Task: estimate the LDA result for dhcp aluminum (P6_3/mmc).
Answer: volume of the unit cell (4 atoms) 62.76 Å³ and volume per atom 15.69 Å³

Task: estimate the r2SCAN+U result for MnVF4 (P2_1/c).
Answer: volume of the unit cell (12 atoms) 154.3 Å³

Q: What does r2SCAN+rVV10 give for Cs2PbCdBr6 (Pmm2) (remark: doubtful)?
A: The volume of the unit cell (10 atoms) is 370.1 Å³.

Task: estimate the EAM (force field) result for Ti5Mo3 (Im-3m).
Answer: volume of the unit cell (Z = 2) 267.3 Å³

Task: estimate the r2SCAN result for CaC2 (calcium carbide) (Immm).
Answer: volume of the unit cell 98.10 Å³ and number of atoms in the cell 6

Q: What does PBEsol give for SnSrTi2O6 (Amm2)?
A: The volume of the unit cell is 242.5 Å³, the number of formula units Z is 2 and the volume per atom is 12.12 Å³.

Q: What does PBEsol give for Ca2InN (Cmcm)?
A: The volume of the unit cell is 341.4 Å³ and the number of atoms in the cell is 16.

Q: What does PBEsol give for Pt3Ge2 (P-3m1)?
A: The volume of the unit cell (5 atoms) is 83.97 Å³ and the volume per atom is 16.79 Å³.

Q: What does r2SCAN+rVV10 give for Hg2ZnS3 (P1)?
A: The volume of the unit cell is 1614 Å³ and the number of atoms in the cell is 72.

Q: What does MS2 give for Li2In2GeS6 (Cc)?
A: The volume of the unit cell (Z = 4) is 1002 Å³ and the volume per atom is 22.77 Å³.

Task: estimate the PBEsol result for BePbHgSe3 (Cm).
Answer: volume of the unit cell 316.7 Å³ and number of atoms in the cell 12

Task: estimate the PBE result for HfZrNb3CN4 (Imm2).
Answer: volume of the unit cell (Z = 2) 227.6 Å³ and volume per atom 11.38 Å³

Task: estimate the HSE06 result for CaZrSe2 (P6_3/mmc).
Answer: volume of the unit cell (8 atoms) 179.6 Å³

Task: estimate the MACE-MPA-0 (machine-learned potential) result for SrCaAu2In2 (C2/m).
Answer: volume of the unit cell 317.6 Å³ and number of formula units Z 2

Task: estimate the LDA result for wurtzite indium arsenide.
Answer: volume of the unit cell (Z = 2) 109.0 Å³ and volume per atom 27.24 Å³

Q: What does PBEsol give for CaWSeO3 (P1)?
A: The volume of the unit cell is 202.4 Å³ and the number of formula units Z is 2.

Task: estimate the HSE06 result for Y2PtSi (Amm2).
Answer: volume of the unit cell (8 atoms) 178.2 Å³

Q: What does PBEsol give for WCd6 (Fm-3m)?
A: The volume of the unit cell (Z = 4) is 585.8 Å³ and the volume per atom is 20.92 Å³.

Task: estimate the PW91 result for hexagonal cadmium telluride.
Answer: volume of the unit cell (Z = 2) 142.9 Å³

Q: What does r2SCAN give for Mg6Ta10C15 (Im-3m)?
A: The volume of the unit cell (62 atoms) is 714.9 Å³.

Q: What does PBEsol give for Ba3CaZn4Sn4 (C2/m)?
A: The volume of the unit cell (24 atoms) is 693.8 Å³ and the volume per atom is 28.91 Å³.

Q: What does PBEsol give for β-copper(I) chloride?
A: The volume of the unit cell (Z = 2) is 73.76 Å³.

Task: estimate the MACE-MPA-0 (machine-learned potential) result for Fe2CuCo2Pt4 (C2/m).
Answer: volume of the unit cell 245.5 Å³ and number of formula units Z 2

Task: estimate the r2SCANh result for GaAlN2 (Pmc21).
Answer: volume of the unit cell (8 atoms) 86.48 Å³